Calculated properties

crystal	symmetry	theory	result
rhombohedral PbNb2O6	R3m	r2SCAN	electric field gradient (EFG) Vzz at niobium nuclei 4.00 ×10²¹ V/m²; EFG asymmetry parameter η at the Nb site 0.74; absolute value of eQV_zz/h at the niobium nucleus 31.0 MHz; highest NQR transition frequency for Nb 4.93 MHz
rhombohedral AgMnCl3	R-3, No. 148	r²SCAN+U	electric field gradient (EFG) Vzz at silver nuclei 2.33 ×10²¹ V/m²; EFG asymmetry parameter η at the Ag site 0.00; electric field gradient (EFG) Vzz at manganese nuclei 0.26 ×10²¹ V/m²; EFG asymmetry parameter η at the Mn site 0.00; absolute value of eQV_zz/h at the manganese nucleus 2.08 MHz; highest NQR transition frequency for Mn 0.623 MHz
Sc2MnCuC	P4/mmm	r2SCAN	electric field gradient (EFG) Vzz at scandium nuclei -9.38 ×10²¹ V/m²; EFG asymmetry parameter η at the Sc site 0.14; absolute value of eQV_zz/h at the scandium nucleus 49.9 MHz; highest NQR transition frequency for Sc 10.7 MHz; electric field gradient (EFG) Vzz at manganese nuclei -17.6 ×10²¹ V/m²; EFG asymmetry parameter η at the Mn site 0.00
Cs2OsF6	P-3m1	r2SCAN	electric field gradient (EFG) Vzz at cesium nuclei -1.75 ×10²¹ V/m²; EFG asymmetry parameter η at the Cs site 0.81; absolute value of eQV_zz/h at the cesium nucleus 0.146 MHz; highest NQR transition frequency for Cs 0.029 MHz; electric field gradient (EFG) Vzz at fluorine nuclei 13.9 ×10²¹ V/m²; EFG asymmetry parameter η at the F site 0.36
BaPtGeO6	P312	r2SCAN	electric field gradient (EFG) Vzz at barium nuclei -13.0 ×10²¹ V/m²; EFG asymmetry parameter η at the Ba site 0.00; absolute value of eQV_zz/h at the barium nucleus 74.3 MHz; highest NQR transition frequency for Ba 37.2 MHz; electric field gradient (EFG) Vzz at germanium nuclei 1.72 ×10²¹ V/m²; EFG asymmetry parameter η at the Ge site 0.00
orthorhombic Nb3Rh4In	Pmma, No. 51	r2SCAN	electric field gradient (EFG) Vzz at indium nuclei 2.87 ×10²¹ V/m²; EFG asymmetry parameter η at the In site 0.29; absolute value of eQV_zz/h at the indium nucleus 53.6 MHz; highest NQR transition frequency for In 8.88 MHz
orthorhombic ScNb2C3	Pnma, No. 62	r2SCAN	electric field gradient (EFG) Vzz at scandium nuclei 0.63 ×10²¹ V/m²; EFG asymmetry parameter η at the Sc site 0.95; absolute value of eQV_zz/h at the scandium nucleus 3.36 MHz; highest NQR transition frequency for Sc 0.649 MHz
Rb2KHg2F7	I4/mmm	r2SCAN	electric field gradient (EFG) Vzz at rubidium nuclei -3.84 ×10²¹ V/m²; EFG asymmetry parameter η at the Rb site 0.00; absolute value of eQV_zz/h at the rubidium nucleus 12.4 MHz; highest NQR transition frequency for Rb 6.20 MHz; electric field gradient (EFG) Vzz at potassium nuclei 0.43 ×10²¹ V/m²; EFG asymmetry parameter η at the K site 0.00
tetragonal UCoSiC	P4/nmm, No. 129	r2SCAN	electric field gradient (EFG) Vzz at cobalt nuclei -1.33 ×10²¹ V/m²; EFG asymmetry parameter η at the Co site 0.19; absolute value of eQV_zz/h at the cobalt nucleus 13.5 MHz; highest NQR transition frequency for Co 2.88 MHz; electric field gradient (EFG) Vzz at silicon nuclei -0.61 ×10²¹ V/m²; EFG asymmetry parameter η at the Si site 0.51
Mg2SbSe	R-3m	r2SCAN	electric field gradient (EFG) Vzz at magnesium nuclei -0.55 ×10²¹ V/m²; EFG asymmetry parameter η at the Mg site 0.00; absolute value of eQV_zz/h at the magnesium nucleus 2.63 MHz; highest NQR transition frequency for Mg 0.790 MHz; electric field gradient (EFG) Vzz at antimony nuclei -25.8 ×10²¹ V/m²; EFG asymmetry parameter η at the Sb site 0.00
monoclinic Sc4Ni2Sn5	P2/m, No. 10	r2SCAN	electric field gradient (EFG) Vzz at nickel nuclei -3.94 ×10²¹ V/m²; EFG asymmetry parameter η at the Ni site 0.81; absolute value of eQV_zz/h at the nickel nucleus 15.4 MHz; highest NQR transition frequency for Ni 8.52 MHz
cubic Sr2NbMoO6	Fm-3m, No. 225	r²SCAN+U	electric field gradient (EFG) Vzz at oxygen nuclei 1.76 ×10²¹ V/m²; EFG asymmetry parameter η at the O site 0.17; absolute value of eQV_zz/h at the oxygen nucleus 1.09 MHz; highest NQR transition frequency for O 0.326 MHz
tetragonal Nb2Rh3In	P4/mmm, No. 123	r2SCAN	electric field gradient (EFG) Vzz at indium nuclei -3.48 ×10²¹ V/m²; EFG asymmetry parameter η at the In site 0.00; absolute value of eQV_zz/h at the indium nucleus 65.0 MHz; highest NQR transition frequency for In 10.8 MHz
KLi2Cu3As2	R-3m	r2SCAN	electric field gradient (EFG) Vzz at arsenic nuclei 1.53 ×10²¹ V/m²; EFG asymmetry parameter η at the As site 0.00; absolute value of eQV_zz/h at the arsenic nucleus 11.5 MHz; highest NQR transition frequency for As 5.74 MHz
rhombohedral CaY2Cu2Al7	R-3m, No. 166	r2SCAN	electric field gradient (EFG) Vzz at copper nuclei -0.77 ×10²¹ V/m²; EFG asymmetry parameter η at the Cu site 0.00; absolute value of eQV_zz/h at the copper nucleus 4.12 MHz; highest NQR transition frequency for Cu 2.06 MHz
wurtzite-derived Mg2PN3	-	r2SCAN	electric field gradient (EFG) Vzz at magnesium nuclei 0.97 ×10²¹ V/m²; EFG asymmetry parameter η at the Mg site 0.74; absolute value of eQV_zz/h at the magnesium nucleus 4.66 MHz; highest NQR transition frequency for Mg 1.29 MHz; electric field gradient (EFG) Vzz at phosphorus nuclei -4.21 ×10²¹ V/m²; EFG asymmetry parameter η at the P site 0.81
orthorhombic PtP2	Pnnm, No. 58	r2SCAN	electric field gradient (EFG) Vzz at phosphorus nuclei 3.25 ×10²¹ V/m²; EFG asymmetry parameter η at the P site 0.51
monoclinic Ba2MgIn2Bi4	C2/m, No. 12	r²SCAN+rVV10	electric field gradient (EFG) Vzz at barium nuclei 1.57 ×10²¹ V/m²; EFG asymmetry parameter η at the Ba site 0.69; absolute value of eQV_zz/h at the barium nucleus 8.99 MHz; highest NQR transition frequency for Ba 4.84 MHz; electric field gradient (EFG) Vzz at magnesium nuclei 0.51 ×10²¹ V/m²; EFG asymmetry parameter η at the Mg site 0.59
orthorhombic Fr2Ag2ZrSe4	C222, No. 21	r²SCAN+rVV10	electric field gradient (EFG) Vzz at francium nuclei -9.19 ×10²¹ V/m²; EFG asymmetry parameter η at the Fr site 0.40; electric field gradient (EFG) Vzz at zirconium nuclei -0.184 ×10²¹ V/m²; EFG asymmetry parameter η at the Zr site 0.10; absolute value of eQV_zz/h at the zirconium nucleus 0.783 MHz; highest NQR transition frequency for Zr 0.234 MHz
tetragonal La2AgSi2	P4/mbm, No. 127	r2SCAN	electric field gradient (EFG) Vzz at lanthanum nuclei 12.4 ×10²¹ V/m²; EFG asymmetry parameter η at the La site 0.16; absolute value of eQV_zz/h at the lanthanum nucleus 61.6 MHz; highest NQR transition frequency for La 13.2 MHz; electric field gradient (EFG) Vzz at silver nuclei 4.63 ×10²¹ V/m²; EFG asymmetry parameter η at the Ag site 0.00
orthorhombic C6H10O	P212121, No. 19	r²SCAN+rVV10	electric field gradient (EFG) Vzz at oxygen nuclei -18.2 ×10²¹ V/m²; EFG asymmetry parameter η at the O site 0.31; absolute value of eQV_zz/h at the oxygen nucleus 11.3 MHz; highest NQR transition frequency for O 3.32 MHz
monoclinic AgI2Br	P21/c, No. 14	r²SCAN+rVV10	electric field gradient (EFG) Vzz at silver nuclei -4.18 ×10²¹ V/m²; EFG asymmetry parameter η at the Ag site 0.53; electric field gradient (EFG) Vzz at bromine nuclei 27.9 ×10²¹ V/m²; EFG asymmetry parameter η at the Br site 0.15; absolute value of eQV_zz/h at the bromine nucleus 208 MHz; highest NQR transition frequency for Br 105 MHz
rhombohedral Li12UN6	R-3, No. 148	r2SCAN	electric field gradient (EFG) Vzz at uranium nuclei -3.47 ×10²¹ V/m²; EFG asymmetry parameter η at the U site 0.00; electric field gradient (EFG) Vzz at nitrogen nuclei 1.28 ×10²¹ V/m²; EFG asymmetry parameter η at the N site 0.29; absolute value of eQV_zz/h at the nitrogen nucleus 0.634 MHz; highest NQR transition frequency for N 0.521 MHz
tetragonal CaAu4Zn2	I4/mmm, No. 139	r2SCAN	electric field gradient (EFG) Vzz at calcium nuclei 0.66 ×10²¹ V/m²; EFG asymmetry parameter η at the Ca site 0.00; absolute value of eQV_zz/h at the calcium nucleus 0.647 MHz; highest NQR transition frequency for Ca 0.139 MHz; electric field gradient (EFG) Vzz at zinc nuclei -0.18 ×10²¹ V/m²; EFG asymmetry parameter η at the Zn site 0.00